Calculated properties

Calculations on the (112) Y<sub>2</sub>Ge<sub>5</sub> surface (Pmmn) with r2SCAN (remark: on (112), C next to Y, H to Ge and Y) yield an E<sub>a</sub>(CH<sub>4</sub>* dissociation, r2SCAN) of 1.52 eV, an activation barrier E<sub>a</sub> for dissociative adsorption of CH<sub>4</sub>(g) calculated with the r2SCAN functional of 1.225 eV, an E<sub>ads</sub>(dissociated CH<sub>4</sub>, adjacent fragments, r2SCAN) of 1.08 eV and a transition-state energy E<sub>TS</sub> for dissociative adsorption of CH<sub>4</sub> (r²SCAN) of 1.22 eV.